With r²SCAN, we obtain for hexagonal Ti6SiSb2 [P-62m, hexagonal] a bulk modulus B of 127 GPa. Calculations on tetragonal SrCe2PN5 [I4/mcm, tetragonal] with r²SCAN yield a bulk modulus B of 158 GPa. With r²SCAN, we obtain for tetragonal Mn3Co4Sn [I4/mmm, tetragonal] a bulk modulus B of 187 GPa. With r²SCAN, we obtain for Ti2NbTl [Cmcm] a bulk modulus B of 125 GPa. Calculations on orthorhombic KNaAl2O(AsO4)2 [Pnma, orthorhombic] with r²SCAN yield a bulk modulus B of 71 GPa. Calculations on Pd5SbTe [P4/mmm] with r²SCAN yield a bulk modulus B of 131 GPa. Calculations on MgAgInAl [Cm] with GGA-PBEsol yield a bulk modulus B of 60 GPa. With GGA-PBEsol, we obtain for CaAgYZn [P4mm] a bulk modulus B of 51 GPa.